Calculated properties

compound; space group; functional; result; lab value
La5CoSn2; Pbam; r²SCAN; "largest magnetic moment from the spin density integrated over an atomic sphere 0.58 Bohr magnetons; energy change from the most favourable altermagnetic order to the most favourable competing order -14 meV per magnetic atom"; -
C12H10MnN2O6; C2/c; r2SCAN+rVV10; largest magnetic moment from the spin density integrated over an atomic sphere 4.14 Bohr magnetons; -
Y2Co2Zn; C2/c; r²SCAN; "largest magnetic moment from the spin density integrated over an atomic sphere 1.12 Bohr magnetons; average spin splitting in the highest 1 eV of occupied states 0.068 eV; average spin splitting within 1 eV above the conduction band minimum 0.11 eV; highest degree of spin polarisation of an electric current 16 %; energy change from the most favourable altermagnetic order to the most favourable competing order 1.3 meV per magnetic atom"; -
MgMn4GaC2; P-6m2; r²SCAN; "largest magnetic moment from the spin density integrated over an atomic sphere 2.55 Bohr magnetons; average spin splitting in the highest 1 eV of occupied states 0.017 eV; average spin splitting within 1 eV above the conduction band minimum 0.024 eV; highest degree of spin polarisation of an electric current 0.0 %; energy change from the most favourable altermagnetic order to the most favourable competing order 4.9 meV per magnetic atom"; -
LaYTi2O6; Pmc2_1; r2SCAN+U; "largest magnetic moment from the spin density integrated over an atomic sphere 0.66 Bohr magnetons; energy change from the most favourable altermagnetic order to the most favourable competing order -3.0 meV per magnetic atom"; -
CoCN2; P6_3/mmc; r²SCAN; "largest magnetic moment from the spin density integrated over an atomic sphere 2.47 Bohr magnetons; average spin splitting in the highest 1 eV of occupied states 0.060 eV; average spin splitting within 1 eV above the conduction band minimum 0.00 eV; energy change from the most favourable altermagnetic order to the most favourable competing order 16 meV per magnetic atom"; -
Cu2Sc2Ge4O13; P2_1/m; r2SCAN+U; "largest magnetic moment from the spin density integrated over an atomic sphere 0.72 Bohr magnetons; energy change from the most favourable altermagnetic order to the most favourable competing order -10 meV per magnetic atom"; -
Sc5P2; P-1; r²SCAN; largest magnetic moment from the spin density integrated over an atomic sphere 0.22 Bohr magnetons; -
LaFeN3; P-1; r²SCAN; largest magnetic moment from the spin density integrated over an atomic sphere 2.29 Bohr magnetons; -
NaCuPaSe3; Cmcm; r²SCAN; largest magnetic moment from the spin density integrated over an atomic sphere 0.98 Bohr magnetons; -
Rb2NpI5Cl; I4mm; r2SCAN+U; largest magnetic moment from the spin density integrated over an atomic sphere 2.97 Bohr magnetons; -
Mn2ZrTe4; C2/m; r2SCAN+rVV10; largest magnetic moment from the spin density integrated over an atomic sphere 4.27 Bohr magnetons; -
Ti6CrBi2; P-62m; r²SCAN; largest magnetic moment from the spin density integrated over an atomic sphere 1.83 Bohr magnetons; -
MnBr2; R-3m; r2SCAN+U+rVV10; largest magnetic moment from the spin density integrated over an atomic sphere 4.57 Bohr magnetons; MnBr2 (CdI2 type, P-3m1): ordered moment = 5 μB (for Mn)
CrWN2; Amm2; r²SCAN; largest magnetic moment from the spin density integrated over an atomic sphere 2.84 Bohr magnetons; -
MoFeP; Pnma; r²SCAN; "largest magnetic moment from the spin density integrated over an atomic sphere 0.44 Bohr magnetons; average spin splitting in the highest 1 eV of occupied states 0.036 eV; average spin splitting within 1 eV above the conduction band minimum 0.038 eV; highest degree of spin polarisation of an electric current 18 %; energy change from the most favourable altermagnetic order to the most favourable competing order 3.4 meV per magnetic atom"; -
TlCuPdF5; Imma; r2SCAN+U; "largest magnetic moment from the spin density integrated over an atomic sphere 0.81 Bohr magnetons; average spin splitting in the highest 1 eV of occupied states 0.006 eV; average spin splitting within 1 eV above the conduction band minimum 0.024 eV; energy change from the most favourable altermagnetic order to the most favourable competing order 0.0 meV per magnetic atom"; -
BaAgPb2F8; P-1; r²SCAN; largest magnetic moment from the spin density integrated over an atomic sphere 0.56 Bohr magnetons; -
KLiPuSe3; Cmcm; r2SCAN+rVV10; largest magnetic moment from the spin density integrated over an atomic sphere 4.18 Bohr magnetons; -
Y4MnOS6; P6_3mc; r²SCAN; "largest magnetic moment from the spin density integrated over an atomic sphere 4.21 Bohr magnetons; average spin splitting in the highest 1 eV of occupied states 0.011 eV; average spin splitting within 1 eV above the conduction band minimum 0.010 eV; energy change from the most favourable altermagnetic order to the most favourable competing order -0.1 meV per magnetic atom"; -
Nb6MnRu5; Immm; r²SCAN; largest magnetic moment from the spin density integrated over an atomic sphere 2.41 Bohr magnetons; -
Ti2Cr4Zn3C3; C2/c; r²SCAN; "largest magnetic moment from the spin density integrated over an atomic sphere 1.50 Bohr magnetons; energy change from the most favourable altermagnetic order to the most favourable competing order -57 meV per magnetic atom"; -
AgMnS2; P-1; r²SCAN; largest magnetic moment from the spin density integrated over an atomic sphere 3.67 Bohr magnetons; -
CoNb4C2S4; P2/m; r²SCAN; largest magnetic moment from the spin density integrated over an atomic sphere 1.75 Bohr magnetons; -
Na2UF6; Immm; r2SCAN+U; largest magnetic moment from the spin density integrated over an atomic sphere 1.67 Bohr magnetons; -
TlCuNpTe3; Cmcm; r2SCAN+rVV10; largest magnetic moment from the spin density integrated over an atomic sphere 3.35 Bohr magnetons; -
CuGaRhO4; Imma; r2SCAN+U; largest magnetic moment from the spin density integrated over an atomic sphere 0.58 Bohr magnetons; -
ScTi3Co2; Pmc21; r²SCAN; "largest magnetic moment from the spin density integrated over an atomic sphere 0.79 Bohr magnetons; average spin splitting in the highest 1 eV of occupied states 0.024 eV; average spin splitting within 1 eV above the conduction band minimum 0.019 eV; highest degree of spin polarisation of an electric current 6 %"; -
Y6Fe2Zn; Immm; r²SCAN; largest magnetic moment from the spin density integrated over an atomic sphere 2.41 Bohr magnetons; -
Fr2PuI6; Fm-3m; r2SCAN+U; largest magnetic moment from the spin density integrated over an atomic sphere 4.35 Bohr magnetons; -
MnSe5; P2/m; r2SCAN+rVV10; largest magnetic moment from the spin density integrated over an atomic sphere 3.12 Bohr magnetons; -
CaMnIn4O8; R3m; r2SCAN+U; largest magnetic moment from the spin density integrated over an atomic sphere 4.22 Bohr magnetons; -